DFT results

crystal & space group & system & method & remark & result \\
\hline
cubic InNi3C & Pm-3m, no. 221 & - & r²SCAN & - & lowest zone-center optical phonon frequency (negative if imaginary) 142.0 cm-1 \\
tetragonal Hg4MgSTe4 & I-4m2, no. 119 & +1.5% biaxial strain parallel to (001), zero out-of-plane strain & MACE-MPA-0 (machine-learned potential) & - & lowest zone-center optical phonon frequency (negative if imaginary) 21.42 cm-1 \\
wolframite-type gallium tantalate & P2/c, no. 13 & (001) plane strained biaxially by +1.2% & B3LYP & - & lowest zone-center optical phonon frequency (negative if imaginary) 109.8 cm-1 \\
Pd2Pt2Al & C2/m & on the lattice of Ni2Pt2Al & r²SCAN & - & lowest zone-center optical phonon frequency (negative if imaginary) 126.9 cm-1 \\
beta-mercuric sulfide & - & (001) plane strained biaxially by +2% & LDA+SOC & - & lowest zone-center optical phonon frequency (negative if imaginary) 166.2 cm-1 \\
tetragonal BNbO4 & I-4, no. 82 & same cell size and shape as BVO4 & HSEsol & - & lowest zone-center optical phonon frequency (negative if imaginary) 96.47 cm-1 \\
rhombohedral In2GeO & R-3m, no. 166 & - & r²SCAN & - & lowest zone-center optical phonon frequency (negative if imaginary) -25.78 cm-1 \\
Sn4S6SeTe & R3m & - & GGA-PBEsol & - & lowest zone-center optical phonon frequency (negative if imaginary) 48.42 cm-1 \\
Sr2AlTaO6 & Fm-3m & on the lattice of Ba2AlTaO6 & r²SCAN & - & lowest zone-center optical phonon frequency (negative if imaginary) 68.70 cm-1; average electronic part of the relative permittivity 4.006; n_avg (long-wavelength limit, mean over directions) 2.002; linear birefringence (e-ray index minus o-ray index) 0.000 \\
orthorhombic TiZrHf2O8 & Cmm2, no. 35 & (001) plane strained biaxially by -2.4% & GGA-PBEsol & - & lowest zone-center optical phonon frequency (negative if imaginary) 49.87 cm-1; average electronic part of the relative permittivity 5.612; n_avg (long-wavelength limit, mean over directions) 2.369 \\
monoclinic Pb2SiGe3 & Cm, no. 8 & - & r²SCAN & metallic, and in good metals electrons carry most of the heat; the lattice part leaves out scattering by electrons, so may be too high & lowest zone-center optical phonon frequency (negative if imaginary) 41.34 cm-1; orientation-averaged phonon thermal conductivity at 300 K 10.20 W m⁻¹ K⁻¹; isotopically pure lattice thermal conductivity κ_pure at 300 K, averaged over x, y and z 10.41 W m⁻¹ K⁻¹ \\
monoclinic K2FrI2Br & Cm, no. 8 & - & r²SCAN & - & lowest zone-center optical phonon frequency (negative if imaginary) 22.99 cm-1; average electronic part of the relative permittivity 2.679; n_avg (long-wavelength limit, mean over directions) 1.637 \\
monoclinic NiZrHfS4 & Cm, no. 8 & (001) plane strained biaxially by -1% & PET-OMat-S+D3(BJ) (machine-learned potential) & - & lowest zone-center optical phonon frequency (negative if imaginary) 96.62 cm-1 \\
monoclinic Ga2Ag2SeTe3 & C2, no. 5 & - & MACE-MPA-0 (machine-learned potential) & - & lowest zone-center optical phonon frequency (negative if imaginary) 31.26 cm-1 \\
tetragonal ZnAg2 & I4/mmm, no. 139 & (100) plane strained biaxially by -1.2% & optB88-vdW & doubtful: the differences between the cells may be largely numerical noise or rounding & lowest zone-center optical phonon frequency (negative if imaginary) 79.54 cm-1 \\
monoclinic Sn2HfS5Se & Cm, no. 8 & ε = -4.5% along [001], all other strain components zero & rVV10 & - & lowest zone-center optical phonon frequency (negative if imaginary) 34.14 cm-1 \\